With HSE06 hybrid DFT, we obtain for a slab model of the (11-20) surface of Hg2 Yb1 (approx. thickness 10 Å, Au instead of the outermost Hg) (remark: doubtful) a density of states within about 0.2 eV of the Fermi level of 0.394 states/eV per atom.